DFT results

## C13H28N2O13 (space group P1)
r²SCAN+rVV10 results
elastic constant C45: -0.4 GPa
elastic constant C46: -1.0 GPa
elastic constant C56: -1.7 GPa

## ZrPd2Ag (space group Pmmn)
r2SCAN meta-GGA results
elastic constant C44: 54.7 GPa
elastic constant C55: 33.1 GPa
elastic constant C66: 45.0 GPa